With GGA-PBE, we obtain for As3Ga2In (Cm) a unit cell volume (24 atoms) of 616.6 Å³.
With rev-vdW-DF2, we obtain for macedonite (O3PbTi) a unit cell volume (Z = 1) of 64.09 Å³.
With r²SCAN, we obtain for Cl6KLi2Sc (R3) a unit cell volume (hexagonal axes, 30 atoms) of 711.0 Å³.
Calculations on Ta5P6 (P63/mcm) with PET-OMat-S (machine-learned potential) yield a unit cell volume (22 atoms) of 368.8 Å³ and a volume per atom of 16.76 Å³.
With PET-MAD-S 1.6 (machine-learned potential), we obtain for O4TiW (P2_1/c) a unit cell volume of 130.4 Å³ and a number of atoms in the cell of 12.
Calculations on BiBrCdO2 (P2_1/m) with PBE+D3 yield a unit cell volume (Z = 2) of 210.0 Å³.
Calculations on ZnGa4Sb4Te (R3m) with r2SCAN+rVV10 yield a unit cell volume (hexagonal axes, Z = 3) of 852.3 Å³.
With GGA-PBEsol, we obtain for Ge2HfSi2Ta3 (Pm) a unit cell volume of 130.1 Å³ and a number of atoms in the cell of 8.
With HSE06, we obtain for Al2MgO4 spinel (Fd-3m) a unit cell volume of 527.0 Å³ and a number of atoms in the cell of 56.
Calculations on NiTa (P4/nmm) with r²SCAN yield a unit cell volume of 57.02 Å³ and a number of formula units Z of 2.
With GGA-PBEsol, we obtain for NaLiB2Br8 (Amm2) a unit cell volume of 756.9 Å³, a number of atoms in the cell of 24 and a volume per atom of 31.54 Å³.
With r²SCAN, we obtain for CsRb3Tl2In2Te4 (Pm) a unit cell volume (12 atoms) of 517.6 Å³.